## InNbRu2 (space group No. 225)
r2SCAN meta-GGA results
unit-cell volume (16 atoms): 254.9 Å³
volume per atom: 15.93 Å³

## Zr6MoTi2N3 (space group No. 12)
r2SCAN meta-GGA results
unit cell volume (24 atoms): 404.8 Å³

## MoVN2 (space group No. 123)
DFT-LDA results
conventional cell volume (4 atoms): 36.37 Å³
volume per atom: 9.093 Å³

## K2Rb2OBr2 (space group No. 139)
DFT (PBEsol) results
unit cell volume (Z = 2): 455.7 Å³

## BaCaZr2O6 (space group Fm-3m)
PBEsol+U results
conventional cell volume: 568.1 Å³
number of formula units Z: 4

## ZrLu3Te4 (space group No. 221)
DFT (PBEsol) results
unit cell volume: 206.6 Å³
number of formula units Z: 1

## defect zinc-blende Si3P4
r2SCAN+rVV10 results
conventional cell volume: 130.1 Å³
number of atoms in the cell: 7

## In3MgAg8La4 (space group No. 221)
r2SCAN meta-GGA results
unit cell volume: 374.7 Å³
number of formula units Z: 1
volume per atom: 23.42 Å³

## NaLiCd2Al2F12 (space group I41/acd)
r2SCAN+rVV10 results
volume of the unit cell (144 atoms): 1665 Å³

## BiInIr (space group No. 216)
PET-OMAD-S (machine-learned potential) results
volume of the conventional unit cell (Z = 4): 272.5 Å³
volume per atom: 22.71 Å³

## TbNi3ZnSn (space group R3m)
DFT (PBEsol) results
cell volume (hexagonal axes): 264.4 Å³
number of atoms in the cell: 18

## NbCaO4 (space group No. 14)
HSE06 hybrid DFT results
conventional cell volume (24 atoms): 302.2 Å³

## Au2P2Se3S (space group P1)
r2SCAN+D3(BJ) results
unit cell volume: 185.0 Å³
number of formula units Z: 1

## RhH (space group Fm-3m)
r2SCAN meta-GGA results
cell volume V (Z = 4): 64.96 Å³

## HgAg2SiOTe3 (space group No. 8)
MACE-MPA-0+D3(BJ) (machine-learned potential) results
unit cell volume (16 atoms): 417.6 Å³
volume per atom: 26.10 Å³

## HfAgNiAl (space group P63mc)
r2SCAN meta-GGA results
cell volume V: 129.3 Å³
number of atoms in the cell: 8

## 6H-PbI2
PET-OMat-S+D3(BJ) (machine-learned potential) results
cell volume (Z = 3): 376.7 Å³

## FeNb6Sb2 (space group No. 189)
HSE06 hybrid DFT results
volume of the conventional unit cell (Z = 1): 160.7 Å³

## Pd6ZrCa (space group No. 123)
r2SCAN meta-GGA results
unit cell volume (Z = 1): 132.4 Å³

## Cs3ThU2O9 (space group P3m1)
r2SCAN+U results
unit cell volume: 262.8 Å³
number of formula units Z: 1

## Ti4Rh4Sb3As (space group P-43m)
r2SCAN meta-GGA results
cell volume: 221.3 Å³
number of formula units Z: 1

## NbS2 (space group No. 187)
r2SCAN+rVV10 results
cell volume (12 atoms): 235.8 Å³

## HgBaF2Cl2 (space group No. 166)
BLYP results
conventional cell volume (hexagonal axes, 18 atoms): 518.1 Å³
volume per atom: 28.79 Å³

## HgSiF6 (space group No. 148)
r2SCAN+rVV10 results
volume of the conventional unit cell (hexagonal axes): 287.8 Å³
number of formula units Z: 3
volume per atom: 11.99 Å³